First-principles data

Formula & Space group & Theory & Unit cell volume (56 atoms) [Å³] \\
\hline
GeSi$_5$N$_8$ & F$\bar{4}$3m, cubic & MACE-MPA-0 (machine-learned potential) & 487.8 \\